Simulation summary

ZrSi2 in Cmcm; r²SCAN; volume of the unit cell: 201.1 Å³; number of atoms in the cell: 12; volume per atom: 16.76 Å³
TiVCrAl in F-43m, #216; r2SCAN+rVV10; unit cell volume: 240.0 Å³; number of atoms in the cell: 16
9R-BaRuO3 in R-3m, #166; BLYP; unit cell volume (hexagonal axes, 45 atoms): 664.6 Å³; volume per atom: 14.77 Å³
tetragonal CsN3; r²SCAN; unit-cell volume: 349.4 Å³; number of atoms in the cell: 16
SrCa2WO6 in R3, #146; HSE; unit-cell volume (hexagonal axes): 412.2 Å³; number of formula units Z: 3; volume per atom: 13.74 Å³
PbH2CdO2Cl2 in P3m1; mBEEF; volume of the unit cell (8 atoms): 139.9 Å³; volume per atom: 17.49 Å³
BaZnF4 in Cmc21, #36; r2SCAN+D3(BJ)-ATM; volume of the unit cell (24 atoms): 351.9 Å³
Zr4Al in I4/m, #87; optB88-vdW; cell volume V (Z = 2): 215.1 Å³
YFe3 in Pm-3m, #221; r²SCAN; volume of the unit cell: 62.96 Å³; number of formula units Z: 1; volume per atom: 15.74 Å³
NbSe4 in P4/mcc, #124; PET-MAD-S 1.6 (machine-learned potential); unit cell volume (10 atoms): 230.3 Å³; volume per atom: 23.03 Å³
Sr2HfZrO6 in C2/m, #12; MACE-MPA-0 (machine-learned potential); conventional cell volume: 283.6 Å³; number of formula units Z: 2; volume per atom: 14.18 Å³
BaSiO3 in P212121, #19; r²SCAN; unit cell volume (Z = 4): 321.6 Å³